When Ag1 Cu1 Sn1 (Cc) is calculated with PET-OMat-S (machine-learned potential), the volume of the conventional unit cell is 218.4 Å³ and the number of formula units Z is 4.
When Zr2NiSi (P-1) is calculated with PET-MAD-S 1.6 (machine-learned potential), the volume of the conventional unit cell is 139.9 Å³, the number of atoms in the cell is 8 and the volume per atom is 17.49 Å³.
We ran r2SCAN meta-GGA on Au1 Mg2 Zn1 (P2₁/m) and found that its volume of the conventional unit cell (Z = 2) is 144.0 Å³.
When WCo2Ag (P4/mmm) is calculated with DFT-LDA, the volume of the conventional unit cell is 49.90 Å³ and the number of formula units Z is 1.